{"formula": "Ca3Hf2ZrN6", "sg": "C2/m", "xc": "DFT-r2SCAN", "S_vib(50 K) [J/(mol K)]": 12, "S_vib(100 K) [J/(mol K)]": 52, "S_vib(200 K) [J/(mol K)]": 148, "S_vib(298 K) [J/(mol K)]": 233, "S_vib(600 K) [J/(mol K)]": 416, "S_vib(1000 K) [J/(mol K)]": 564}
{"formula": "Cu2Al2Se3S", "sg": "C2", "xc": "DFT-r2SCAN", "S_vib(50 K) [J/(mol K)]": 29.6, "S_vib(100 K) [J/(mol K)]": 87.2, "S_vib(200 K) [J/(mol K)]": 183.2, "S_vib(298 K) [J/(mol K)]": 252.0, "S_vib(600 K) [J/(mol K)]": 384.8, "S_vib(1000 K) [J/(mol K)]": 484.8}
{"formula": "BCa2ClO3", "sg": "P2_1/c", "xc": "DFT-r2SCAN", "S_vib(50 K) [J/(mol K)]": 7.7, "S_vib(100 K) [J/(mol K)]": 34.3, "S_vib(200 K) [J/(mol K)]": 92.4, "S_vib(298 K) [J/(mol K)]": 139.3, "S_vib(600 K) [J/(mol K)]": 238.7, "S_vib(1000 K) [J/(mol K)]": 321.3}
{"formula": "Ca5MgTe6", "sg": "C2/m", "xc": "r2SCAN+rVV10", "S_vib(50 K) [J/(mol K)]": 68, "S_vib(100 K) [J/(mol K)]": 192, "S_vib(200 K) [J/(mol K)]": 368, "S_vib(298 K) [J/(mol K)]": 482, "S_vib(600 K) [J/(mol K)]": 688, "S_vib(1000 K) [J/(mol K)]": 839}
{"formula": "CaGa4O7", "sg": "C2/c", "xc": "DFT-r2SCAN", "S_vib(50 K) [J/(mol K)]": 16, "S_vib(100 K) [J/(mol K)]": 61, "S_vib(200 K) [J/(mol K)]": 156, "S_vib(298 K) [J/(mol K)]": 236, "S_vib(600 K) [J/(mol K)]": 412, "S_vib(1000 K) [J/(mol K)]": 557}
{"formula": "CoO6PtRu", "sg": "P-31c", "xc": "r2SCAN+U", "S_vib(50 K) [J/(mol K)]": 9.0, "S_vib(100 K) [J/(mol K)]": 36.9, "S_vib(200 K) [J/(mol K)]": 101.7, "S_vib(298 K) [J/(mol K)]": 162.0, "S_vib(600 K) [J/(mol K)]": 295.2, "S_vib(1000 K) [J/(mol K)]": 404.1}
{"formula": "AgInSeS", "sg": "I212121", "xc": "r2SCAN+rVV10", "S_vib(50 K) [J/(mol K)]": 36.0, "S_vib(100 K) [J/(mol K)]": 74.0, "S_vib(200 K) [J/(mol K)]": 128.8, "S_vib(298 K) [J/(mol K)]": 165.2, "S_vib(600 K) [J/(mol K)]": 232.8, "S_vib(1000 K) [J/(mol K)]": 283.6}
{"formula": "GeP3 (germanium triphosphide)", "sg": "R-3m", "xc": "r2SCAN+rVV10", "S_vib(50 K) [J/(mol K)]": 6.8, "S_vib(100 K) [J/(mol K)]": 27.2, "S_vib(200 K) [J/(mol K)]": 69.2, "S_vib(298 K) [J/(mol K)]": 102.0, "S_vib(600 K) [J/(mol K)]": 166.8, "S_vib(1000 K) [J/(mol K)]": 216.4}
{"formula": "maricite sodium iron phosphate (NaFePO4)", "xc": "r2SCAN+U", "S_vib(50 K) [J/(mol K)]": 6.3, "S_vib(100 K) [J/(mol K)]": 29.4, "S_vib(200 K) [J/(mol K)]": 81.2, "S_vib(298 K) [J/(mol K)]": 124.6, "S_vib(600 K) [J/(mol K)]": 222.6, "S_vib(1000 K) [J/(mol K)]": 305.2}
{"formula": "CuBSeS", "sg": "I212121", "xc": "DFT-r2SCAN", "S_vib(50 K) [J/(mol K)]": 7.6, "S_vib(100 K) [J/(mol K)]": 27.6, "S_vib(200 K) [J/(mol K)]": 65.6, "S_vib(298 K) [J/(mol K)]": 95.6, "S_vib(600 K) [J/(mol K)]": 158.0, "S_vib(1000 K) [J/(mol K)]": 207.2}
{"formula": "Bi4S3Se3", "sg": "Pmc2_1", "xc": "r2SCAN+rVV10", "S_vib(50 K) [J/(mol K)]": 79, "S_vib(100 K) [J/(mol K)]": 182, "S_vib(200 K) [J/(mol K)]": 327, "S_vib(298 K) [J/(mol K)]": 420, "S_vib(600 K) [J/(mol K)]": 591, "S_vib(1000 K) [J/(mol K)]": 718}
{"formula": "Lu3Ga5O12 (lutetium gallium garnet)", "sg": "Ia-3d", "xc": "DFT-r2SCAN", "S_vib(50 K) [J/(mol K)]": 24, "S_vib(100 K) [J/(mol K)]": 92, "S_vib(200 K) [J/(mol K)]": 248, "S_vib(298 K) [J/(mol K)]": 384, "S_vib(600 K) [J/(mol K)]": 682, "S_vib(1000 K) [J/(mol K)]": 924}
{"formula": "TeF4 (tellurium tetrafluoride)", "sg": "P2_12_12_1", "xc": "r2SCAN+rVV10", "S_vib(50 K) [J/(mol K)]": 18.5, "S_vib(100 K) [J/(mol K)]": 48.0, "S_vib(200 K) [J/(mol K)]": 98.5, "S_vib(298 K) [J/(mol K)]": 137.5, "S_vib(600 K) [J/(mol K)]": 216.0, "S_vib(1000 K) [J/(mol K)]": 277.5}
{"formula": "AsCuS2", "sg": "Pnma", "xc": "r2SCAN+rVV10", "S_vib(50 K) [J/(mol K)]": 16.0, "S_vib(100 K) [J/(mol K)]": 44.4, "S_vib(200 K) [J/(mol K)]": 93.6, "S_vib(298 K) [J/(mol K)]": 128.4, "S_vib(600 K) [J/(mol K)]": 194.8, "S_vib(1000 K) [J/(mol K)]": 245.2}
{"formula": "kurgantaite SrCaB5O9Cl·H2O", "xc": "DFT-r2SCAN", "S_vib(50 K) [J/(mol K)]": 20, "S_vib(100 K) [J/(mol K)]": 72, "S_vib(200 K) [J/(mol K)]": 178, "S_vib(298 K) [J/(mol K)]": 272, "S_vib(600 K) [J/(mol K)]": 508, "S_vib(1000 K) [J/(mol K)]": 724}
{"formula": "SrCrF5", "sg": "C2/c", "xc": "r2SCAN+U", "S_vib(50 K) [J/(mol K)]": 18.2, "S_vib(100 K) [J/(mol K)]": 55.3, "S_vib(200 K) [J/(mol K)]": 125.3, "S_vib(298 K) [J/(mol K)]": 179.9, "S_vib(600 K) [J/(mol K)]": 291.2, "S_vib(1000 K) [J/(mol K)]": 377.3}